DFT results

cubic LaPd3 (100) covered by cubic HoAs (100) | r²SCAN+rVV10 | work of separation (WoS): 2.69 J/m² | minimum atom–atom distance between film and substrate: 2.77 Å | contact potential difference V_CPD: -0.71 eV
MgCd2Te3 (space group Cc), Mg vacancy (VMg) | HSE06 (remark: further charges may be stable) | trap level Et − Ev (2+/0): 0.41 eV | trap depth Ec − Et (2+/0): 1.74 eV | trap level Et − Ev (0/2-): 0.78 eV | trap depth Ec − Et (0/2-): 1.37 eV
Ti4C3P (space group P63/mmc) | r²SCAN | unscreened Drude plasma energy: 3.70 eV | smallest principal value of unscreened ħω_p: 2.93 eV | first (lowest) plasmon energy: 12.53 eV | solar absorptance at zero transmittance: 47 % | luminous transmittance T_lum for a 10 nm thin film: 25 % | width of the photon-energy range with hyperbolic dispersion: 0.00 eV
NH4PbCl3 (space group R3) | r²SCAN | electron density-of-states effective mass: 0.93 m0 | effective conduction band density of states (300 K): 2.3e+19 cm^-3 | ΔE to next CB: 0.53 eV | effective hole mass: 0.49 m0 | valence band DOS mass: 0.48 m0 | valence band effective density of states Nv at 300 K: 8.4e+18 cm^-3